Calculated properties

compound	space group	case	method	calculated band gap [eV]
HfTeSe₄	No. 12	-	HSE	1.02
intermetallic Li₆Ir₂Zn	No. 164	-	r²SCAN	0.00
LiCaPdF6	P42nm	-	HSE	2.63
intermetallic BaPtCuAl₅	No. 44	-	r²SCAN	0.00
CuHgF5	C2/m	-	WC	0.00
Ga5As4Bi	Imm2	-	MS-B86bl	0.00
Mg2TiO4	P-3m1	+3% shear strain between [1-100] and [0001]	MGGAC	5.12
ZnGaAsS	No. 160	-1.6% biaxial strain in the (0001) plane	r²SCANh	1.94
barium palladium telluride BaPd₂Te₄	No. 11	-	HSE	0.75
SrCuAs2O7	P21/c	-	HSE	4.35
NaCuSc2Cl8	P-1	-	HSE	2.55
Cd₂AsI	No. 122	-	HSE06+D3	1.56